First-principles data

compound	space group	functional	mean Bader charge (Ni) [e]	mean Bader charge (Ac) [e]	mean Bader charge (Np) [e]	mean Bader charge (O) [e]
Ac2NiNpO8	P-1	r2SCAN+U	1.29	2.34	2.95	-1.11